Simulation summary

r2SCAN+rVV10 predicts that orthorhombic RbCuUTe₃ (space group Cmcm) has a CBM effective mass of 2.50 mₑ.
AM05 gives SrCa4CdTe6 (space group C2/m) (remark: doubtful) a CBM effective mass of 0.27 mₑ.
DFT (r2SCAN) gives tetragonal LaTeF (space group P4/nmm) a CBM effective mass of 0.47 mₑ.
TASK predicts that tetragonal BaSrCl₄ (space group P4/mmm) (+1.6% (110) biaxial strain) has a CBM effective mass of 0.86 mₑ.
r2SCAN+U gives Li2Fe(AsO4)(CO3) (space group P21/m) a CBM effective mass of 10.00 mₑ.
HLE17 predicts that tetragonal GaAl₄N₂P₃ (space group I4̄m2) has a CBM effective mass of 0.18 mₑ.
DFT (r2SCAN) gives tetragonal Ba₂ScAsS₂O₄ (space group I4/mmm) a CBM effective mass of 0.54 mₑ.
r2SCAN+rVV10 predicts that monoclinic CeSc₂I₆ (space group C2/m) has a CBM effective mass of 2.00 mₑ.
r2SCAN+rVV10 gives monoclinic Pb₂GeS₄ (space group P2₁/c) a CBM effective mass of 0.74 mₑ.
DFT (r2SCAN) gives Sr2MoO5 (space group P1) a CBM effective mass of 4.60 mₑ.
DFT-PBEsol predicts that Au3Cu3P2S8 (space group P1) (on the lattice of Ag3Cu3P2S8) has a CBM effective mass of 0.32 mₑ.
DFT (r2SCAN) predicts that Cs2CuF5 (space group P4/mmm) has a CBM effective mass of 3.10 mₑ.